According to r2SCAN, zircon-type YAsO4 has a one-dimensional r.m.s. amplitude of vibration of yttrium atoms at 298 K of 0.066 Å, a one-dimensional r.m.s. amplitude of vibration of arsenic atoms at 298 K of 0.063 Å and a one-dimensional r.m.s. amplitude of vibration of oxygen atoms at 298 K of 0.091 Å. At the r2SCAN+rVV10 level, Rb8I4Br3Cl (R-3m) shows a one-dimensional r.m.s. amplitude of vibration of rubidium atoms at 298 K of 0.181 Å, a one-dimensional r.m.s. amplitude of vibration of iodine atoms at 298 K of 0.182 Å, a one-dimensional r.m.s. amplitude of vibration of bromine atoms at 298 K of 0.180 Å and a one-dimensional r.m.s. amplitude of vibration of chlorine atoms at 298 K of 0.186 Å. At the r2SCAN level, CuO (I4/m) shows a one-dimensional r.m.s. amplitude of vibration of copper atoms at 298 K of 0.081 Å and a one-dimensional r.m.s. amplitude of vibration of oxygen atoms at 298 K of 0.085 Å. At the r2SCAN level, AgBO2 (I-42d) shows a one-dimensional r.m.s. amplitude of vibration of silver atoms at 298 K of 0.086 Å, a one-dimensional r.m.s. amplitude of vibration of boron atoms at 298 K of 0.065 Å and a one-dimensional r.m.s. amplitude of vibration of oxygen atoms at 298 K of 0.074 Å. According to r2SCAN, BaHf2O5 (C2/m) has a one-dimensional r.m.s. amplitude of vibration of barium atoms at 298 K of 0.104 Å, a one-dimensional r.m.s. amplitude of vibration of hafnium atoms at 298 K of 0.063 Å and a one-dimensional r.m.s. amplitude of vibration of oxygen atoms at 298 K of 0.093 Å. According to r2SCAN+rVV10, Sr4P2Te (Fd-3m) has a one-dimensional r.m.s. amplitude of vibration of strontium atoms at 298 K of 0.139 Å, a one-dimensional r.m.s. amplitude of vibration of phosphorus atoms at 298 K of 0.137 Å and a one-dimensional r.m.s. amplitude of vibration of tellurium atoms at 298 K of 0.151 Å. According to r2SCAN+U, Sr3FeRhO6 (R-3c) has a one-dimensional r.m.s. amplitude of vibration of strontium atoms at 298 K of 0.074 Å, a one-dimensional r.m.s. amplitude of vibration of iron atoms at 298 K of 0.067 Å, a one-dimensional r.m.s. amplitude of vibration of rhodium atoms at 298 K of 0.055 Å and a one-dimensional r.m.s. amplitude of vibration of oxygen atoms at 298 K of 0.082 Å. According to r2SCAN, SrGe7P12 (R-3) has a one-dimensional r.m.s. amplitude of vibration of strontium atoms at 298 K of 0.347 Å, a one-dimensional r.m.s. amplitude of vibration of germanium atoms at 298 K of 0.088 Å and a one-dimensional r.m.s. amplitude of vibration of phosphorus atoms at 298 K of 0.091 Å.